DFT results

| Crystal | Symmetry | System | Theory | Remark | Formation enthalpy [eV/atom] |
|---|---|---|---|---|---|
| BaxSr1−xO (x = 0.492) | Fm-3m | statistically disordered mixed crystal | r²SCAN | - | -2.8 |
| triclinic Al11O15N | P1 | - | r²SCAN | - | -3.1 |
| CaAgBr4 | P21/c | - | r²SCAN+rVV10 | - | -1.3 |
| monoclinic MnAu8Zn2 | C2/m | - | r²SCAN | - | -0.2 |
| monoclinic HfTi3Ru2Pt2Sb4 | C2 | - | LDA | doubtful: it includes the strain energy of another functional's geometry | -0.8 |
| CrTiNbO6 | P42nm | - | r²SCAN+U | - | -2.9 |
| trigonal Ta2NbTe2S4 | P3m1 | - | r²SCAN+rVV10 | - | -0.9 |
| tetragonal RuPt3Cu2Al6 | I4mm | - | TM | - | -0.7 |
| monoclinic Pt2O2F3 | C2/c | - | r²SCAN | - | -1.0 |
| tetragonal Pt4Ni3PdAu4Ga4 | I4mm | - | PBEsol | - | -0.3 |
| BaCaCl4 | I41/a | - | r²SCAN+rVV10 | - | -2.9 |
| BaAg6In6 | Immm | - | r²SCAN | - | -0.2 |
| Y3WHf3N8 | R-3m | - | PBEsol | - | -1.7 |
| cubic InAuSn | F-43m | - | OFR2 | - | -0.2 |
| trigonal HfVAt6 | P-31m | - | r²SCAN+rVV10 | - | -0.7 |
| orthorhombic TiNiSi | - | - | PBEsol | - | -0.9 |
| triclinic KLiNp2Cl8 | P-1 | - | r²SCAN+U | - | -2.3 |
| orthorhombic CsTlCu2I4 | I222 | - | LDA | doubtful: it includes the strain energy of another functional's geometry | -0.7 |
| monoclinic BaAu2In3 | C2/m | - | r²SCAN | - | -0.6 |
| NaCl-type BaPo | - | - | r²SCAN | - | -1.9 |
| trigonal Pb3Zn5S6Se2 | P3m1 | - | r²SCAN | - | -0.7 |
| monoclinic Ru5PtAl6 | C2/m | - | r²SCAN | - | -0.8 |
| monoclinic Cs2AuInH6 | Cm | - | HSE06 | - | -0.2 |
| monoclinic Li3Cr2PuSe6 | C2/m | - | r²SCAN | - | -1.3 |
| orthorhombic Zr3SnO8 | Fmm2 | - | r²SCAN+rVV10 | - | -3.3 |
| Hg4Zn4Se5S3 | P1 | - | vdW-DF3-opt1 | - | -0.4 |
| Er2Y2Fe2NiCuC4 | P-4m2 | - | r²SCAN | - | -0.4 |
| hexagonal KAl11O17 | P63/mmc | - | r²SCAN | - | -3.2 |
| Na3Zn4F12 | Im-3 | - | r²SCAN | - | -2.6 |
| Au2GaAsSe4 | I-4 | - | LAK | - | -0.1 |
| tetragonal MnNiZn6 | P4/mmm | - | r²SCAN | - | -0.1 |
| tetragonal FeNi3Pt4 | I4/mmm | - | r²SCAN | doubtful: it includes the strain energy of another functional's geometry | -0.2 |